First-principles data

Calculations on TiAl-ended antiperovskite-structured Ti₃AlC(001) with a V(110) overlayer with r2SCAN+rVV10 yield a work of separation of 3.59 J/m2, a W_ad (capped at 2γ_metal) of 3.59 J/m2, a contact angle of 76.9 ° and an interfacial separation of 2.17 Å.
With RS-DDH, we obtain for B2NP in P-4m2 (+3% biaxial strain in the (110) plane) a calculated min. direct gap of 2.075 eV.
Calculations on melt-quenched amorphous Si₀.₅₉Ca₀.₁₈P₀.₁₇Al₀.₀₆O₁.₈₈ with r2SCAN+rVV10 (remark: a learned potential made the glass) yield a Cahill–Pohl κ_min at 300 K of 0.97 W/mK, a glass-limit thermal conductivity from Cahill's formula for T ≫ Θ_D of 1.1 W/mK, a speed of sound (longitudinal) of 5.30 km s⁻¹ and a transverse acoustic velocity of 3.07 km s⁻¹.
Calculations on Mg₂Ag₅Al₅ in Pmmm with DFT (r2SCAN) yield an E_f of -0.01 eV/atom.
Calculations on TiN in P-6m2 with DFT (r2SCAN) yield an E_f of -1.64 eV/atom. Experimentally, TiN (cubic, Fm-3m) has a formation enthalpy of -338 kJ/mol (298 K).
With DFT (r2SCAN), we obtain for SrTaO₂N in Pmn2₁ an E_hull of 0.0 meV/atom, an E_coh of 6.73 eV/atom, a density of 7.96 g/cc and a spin-orbit-corrected formation energy per atom of -2.678 eV/atom.
Calculations on BaCdS₂O₈ in R-3 (fixed BaMgS₂O₈ cell) with DFT (r2SCAN) yield a lowest zone-center optical phonon frequency (negative if imaginary) of 97.76 cm-1, an orientationally averaged electronic relative permittivity ε_r,∞ of 2.884, a static refractive index n(0) averaged over directions of 1.698 and a birefringence Δn (n_e − n_o) of -0.019.
Calculations on MoNi₂Zn in P4/mmm with PET-OMat-S (machine-learned potential) yield an elastic modulus C44 of 121.7 GPa, an isotropic Poisson ratio (VRH) of 0.304, an isotropic aggregate V_P of 5.685 km s⁻¹, a transverse wave speed c_T in a polycrystalline solid of 3.014 km s⁻¹ and a Debye temperature from elastic constants of 431.2 K.
Calculations on K₂HgGeO₄ in I-4 with DFT (r2SCAN) yield a hole eff. mass (ab plane) of 8.2 m_e and a hole effective mass along [001] of 8.3 m_e.
Calculations on Li₂Pt(OH)₆ in P2₁/c with DFT (r2SCAN) yield a cohesive energy per atom with spin-orbit coupling (SOC) of 3.87 eV/atom.
With DD-RSH-CAM, we obtain for interstitial Ti in In2Ti2O7 in C2/m a charge-state transition level (3+/4+) referenced to the VBM of 3.09 eV, a charge-state transition level (3+/4+) under the CBM of 3.06 eV and a charge-state transition level (0/+) referenced to the VBM of 5.25 eV.
With DFT (r2SCAN), we obtain for Ti2Ta4W in P-1 a g(E_F) of 1.11 per eV per atom.